Computed values

Compound	Symmetry	System	Method	Remark	Swap energy ΔE_swap for two nearby atoms [eV]
CrSi	P213	Cr and Si on each other's sites, charge: 0	r2SCAN	-	1.49
Rh2VSn	I4/mmm	paired Sn-on-V and V-on-Sn antisites, charge: 0	r2SCAN	-	1.27
Y4In2O	P21/m	paired In-on-Y and Y-on-In antisites, charge: 0	r2SCAN	ends as another defect, in which an exchanged atom lies far from the site that it was given	2.88
Nb7B4C4	Immm	B and Nb on each other's sites, charge: 0	r2SCAN	-	11.19